Calculated properties

Q: What does r2SCAN+rVV10 and r2SCAN give for HfSnTe4 [Cmc21]?
A: The longitudinal e_max is 0.27 C/m², the maximum longitudinal piezoelectric coefficient d33* is 8.8 pC/N, the largest shear component of the piezoelectric strain tensor is 18.0 pC/N, the magnitude of the piezoelectric charge constant under hydrostatic pressure is 5.2 pC/N, the largest longitudinal piezoelectric voltage constant is 74.9 mV m/N and the (k_t²)_max is 1.8 %.

Q: What does r2SCAN+rVV10 give for FrAmCl₆ [#166]?
A: The magnetization M is 0.00 Bohr magnetons per atom.

Task: estimate the r2SCAN+rVV10 shifted to the HSE06 gap result for CmOAt [#129].
Answer: threshold energy for direct absorption of 1 per micrometer 3.66 eV, calculated excess of the optical onset over the energy gap 0.16 eV, threshold energy for direct absorption of 10 per micrometer 3.98 eV, absorption coefficient at 589 nm from direct transitions 0.00 per μm and ideal solar cell efficiency η (thickness L = 0.5 μm, direct absorption) 0.7 %

Task: estimate the DFT-LDA result for Mg₂Ni₄AsP₃ [#38].
Answer: mean atomic volume 13.3 Å³ per atom

Task: estimate the HSE06 hybrid DFT result for Tl₂TeCl₂Br₄ [#12].
Answer: calculated bandgap energy 2.88 eV

Task: estimate the r2SCAN meta-GGA result for LaNiGa₃ [#119].
Answer: unscreened plasma energy of the conduction electrons 4.64 eV, lowest principal unscreened plasma frequency 4.52 eV, lowest plasmon excitation energy 13.96 eV, solar absorptivity of the opaque material 45 %, T_lum (film thickness 10 nm) 23 % and spectral extent of optical hyperbolicity 0.00 eV

Q: What does r2SCAN meta-GGA give for Cu₂HfGa [#194]?
A: The Vzz at the Cu nucleus is -0.64 ×10²¹ V/m², the EFG asymmetry (Cu) is 0.00, the modulus of the copper nuclear quadrupole coupling e²Qq/h is 3.39 MHz, the position of the highest-frequency peak in the copper NQR spectrum is 1.69 MHz, the Vzz at the Hf nucleus is -4.55 ×10²¹ V/m² and the EFG asymmetry (Hf) is 0.00.

Q: What does r2SCAN+U give for Cu₄OF₅ [#13]?
A: The energy above hull (E_hull) is 81 meV per atom and the theoretical density is 5.26 g/cm^3.

Task: estimate the r2SCAN+rVV10 result for CsAgMgS₂ [#67].
Answer: energy above hull (E_hull) 0.0 meV per atom, cohesive energy 3.59 eV atom⁻¹ and theoretical density 4.09 g/cm^3

Q: What does G0W0@r2SCAN give for Cd₂SnSiP₄ [#82] (start: r²SCAN)?
A: The lowest direct r2SCAN+G0W0 bandgap is 1.98 eV and the offset of the smallest direct gap above the band gap in G0W0 starting from r2SCAN is 0.00 eV.

Task: estimate the r2SCAN meta-GGA result for AuRhF₆ [#148].
Answer: electron DOS mass mde 7.3 mₑ, conduction-band effective DOS at room temperature 5e+20 cm⁻³, energy separation to the next conduction band of the same spin 0.00 eV, separation between Ec↑ and Ec↓ 1.71 eV, effective mass (holes) 2.7 mₑ and DOS effective mass m*_DOS (holes) 9.1 mₑ

Task: estimate the DFT (PBEsol) result for InAl2BN4 [P-42m].
Answer: mean atomic volume 10.2 Å³ per atom

Q: What does r2SCAN meta-GGA give for Mg₄NiGa₃ [#25]?
A: The ρλ figure of merit along the worst transport axis is 31.8 ×10⁻¹⁶ Ω m².

Q: What does r2SCAN+U give for La₂MnO₅ [#14]?
A: The magnetization M is 0.00 Bohr magnetons per atom.

Q: What does r2SCAN meta-GGA give for NaBaBO3 [C2/m] (at 300 K)?
A: The LTC along the b-axis is 1.9 W m-1 K-1.

Task: estimate the r2SCAN+rVV10 with HSE06 band edges result for Hg on Cd's site in HgCdSeS [R3m] (in the growth that favours it most).
Answer: formation energy (EF = Eg/2) 0.02 eV

Q: What does r2SCAN+rVV10 give for the ZrO₂(101) (P4₂/nmc)/HfS₂(0001) (P3̄m1) interface?
A: The interfacial work of separation is 0.43 J m-2, the shortest nearest-neighbor distance across the interface is 3.13 Å and the interface dipole barrier is 0.67 eV.

Task: estimate the DFT (PBEsol) result for PdAuIn [I4mm] (-2.25% uniaxial strain along [001]).
Answer: mean atomic volume 17.2 Å³ per atom

Q: What does r2SCAN+rVV10 give for BaSrCu2 [P-6m2]?
A: The bulk elastic modulus is 22 GPa.

Task: estimate the DFT (PBEsol) result for Cu₃TeS₃F [#160].
Answer: shear modulus (VRH average) 17.86 GPa, Hill Young's modulus EH 49.46 GPa, elastic constant C11 107.9 GPa, elastic constant C12 52.50 GPa and elastic constant C13 52.46 GPa

Task: estimate the r2SCAN meta-GGA result for Li₂Dy₂ZrS₆ [#12] (remark: 4f levels left out).
Answer: energy above hull (E_hull) 17 meV per atom and theoretical density 4.34 g/cm^3

Q: What does r2SCAN meta-GGA give for DyBi₂O₄I [#123] (at 300 K)?
A: The median speed of the phonons responsible for heat conduction along the easiest heat-flow direction is 1.7 km/s and the median lifetime of heat-carrying phonons along the direction of highest thermal conductivity is 11 ps.

Q: What does HSE06 hybrid DFT give for LiPd₂ScSe₂ [#122]?
A: The calculated minimum direct band gap is 0.25 eV and the calculated E_gap with SO coupling is 0.21 eV.

Q: What does r2SCAN + SOC give for cubic cesium potassium antimonide?
A: The thermoelectric power of the undoped crystal at 900 K is -602 μV K⁻¹.